Within DFT (r2SCAN), ZrPdAuZn (space group F-43m) is found to have a convex hull distance ΔE_hull of 75 meV per atom, an energy of cohesion of 4.24 eV atom⁻¹, a Fermi-level density of states of 0.58 per eV per atom, a Sommerfeld parameter γ from the bare DOS at EF of 5.48 mJ/(mol K²), a mass density of 11.2 g cm⁻³ and a ΔEf with SOC of -0.589 eV atom⁻¹.

EuAu2AlSi (space group P4/nmm) was studied in DFT (r2SCAN), where its convex hull distance ΔE_hull equals 0.0 meV per atom, its energy of cohesion equals 4.15 eV atom⁻¹, its Fermi-level density of states equals 0.50 per eV per atom, its Sommerfeld parameter γ from the bare DOS at EF equals 5.85 mJ/(mol K²), its mass density equals 10.07 g cm⁻³ and its ΔEf with SOC equals -0.725 eV atom⁻¹.

CaCo4As12 (space group Im-3) was studied in DFT (r2SCAN), where its convex hull distance ΔE_hull equals 60 meV per atom, its energy of cohesion equals 3.60 eV atom⁻¹, its Fermi-level density of states equals 0.34 per eV per atom, its Sommerfeld parameter γ from the bare DOS at EF equals 13.8 mJ/(mol K²) and its mass density equals 6.81 g cm⁻³.

BaCuAl2 (space group R-3m) was studied in DFT (r2SCAN), where its convex hull distance ΔE_hull equals 70 meV per atom, its energy of cohesion equals 3.53 eV atom⁻¹, its Fermi-level density of states equals 0.47 per eV per atom, its Sommerfeld parameter γ from the bare DOS at EF equals 4.40 mJ/(mol K²) and its mass density equals 4.26 g cm⁻³.

Within DFT (r2SCAN), TlCu6O8I (space group Fm-3m) is found to have a convex hull distance ΔE_hull of 0.0 meV per atom, an energy of cohesion of 3.82 eV atom⁻¹, a Fermi-level density of states of 0.25 per eV per atom, a Sommerfeld parameter γ from the bare DOS at EF of 9.4 mJ/(mol K²), a mass density of 7.09 g cm⁻³ and a ΔEf with SOC of -0.727 eV atom⁻¹.

Within DFT (r2SCAN), Sc3AsS (space group Pnma) is found to have a convex hull distance ΔE_hull of 31 meV per atom, an energy of cohesion of 5.06 eV atom⁻¹, a Fermi-level density of states of 0.62 per eV per atom, a Sommerfeld parameter γ from the bare DOS at EF of 7.25 mJ/(mol K²) and a mass density of 4.19 g cm⁻³.

Within DFT (r2SCAN), the La-Ag-Au compound La2Ag2Au3 (space group Cmcm) is found to have a convex hull distance ΔE_hull of 28 meV per atom, an energy of cohesion of 4.03 eV atom⁻¹, a Fermi-level density of states of 0.54 per eV per atom, a Sommerfeld parameter γ from the bare DOS at EF of 8.96 mJ/(mol K²), a mass density of 10.81 g cm⁻³ and a ΔEf with SOC of -0.636 eV atom⁻¹.

Within DFT (r2SCAN), CuAu2 (space group C2/m) is found to have a convex hull distance ΔE_hull of 17 meV per atom, an energy of cohesion of 3.61 eV atom⁻¹, a Fermi-level density of states of 0.26 per eV per atom, a Sommerfeld parameter γ from the bare DOS at EF of 1.86 mJ/(mol K²), a mass density of 16.26 g cm⁻³ and a ΔEf with SOC of -0.035 eV atom⁻¹.

the palladium mercury selenide Pd5HgSe (space group P4/mmm) was studied in DFT (r2SCAN), where its convex hull distance ΔE_hull equals 0.0 meV per atom, its energy of cohesion equals 3.59 eV atom⁻¹, its Fermi-level density of states equals 0.33 per eV per atom, its Sommerfeld parameter γ from the bare DOS at EF equals 5.39 mJ/(mol K²), its mass density equals 11.62 g cm⁻³ and its ΔEf with SOC equals -0.241 eV atom⁻¹.

WPd5Au4 (space group P4/mmm) was studied in DFT (r2SCAN), where its convex hull distance ΔE_hull equals 22 meV per atom, its energy of cohesion equals 4.29 eV atom⁻¹, its Fermi-level density of states equals 0.48 per eV per atom, its Sommerfeld parameter γ from the bare DOS at EF equals 11.4 mJ/(mol K²), its mass density equals 15.67 g cm⁻³ and its ΔEf with SOC equals -0.083 eV atom⁻¹.

Within DFT (r2SCAN), the Sr-Ag-Au compound Sr2Ag3Au2 (space group C2/m) is found to have a convex hull distance ΔE_hull of 37 meV per atom, an energy of cohesion of 3.18 eV atom⁻¹, a Fermi-level density of states of 0.31 per eV per atom, a Sommerfeld parameter γ from the bare DOS at EF of 5.18 mJ/(mol K²), a mass density of 8.90 g cm⁻³ and a ΔEf with SOC of -0.453 eV atom⁻¹.

Within r2SCAN+rVV10, La2SbS (space group R-3m) is found to have a convex hull distance ΔE_hull of 39 meV per atom, an energy of cohesion of 5.54 eV atom⁻¹, a Fermi-level density of states of 0.45 per eV per atom, a Sommerfeld parameter γ from the bare DOS at EF of 4.24 mJ/(mol K²), a mass density of 6.00 g cm⁻³ and a ΔEf with SOC of -1.956 eV atom⁻¹.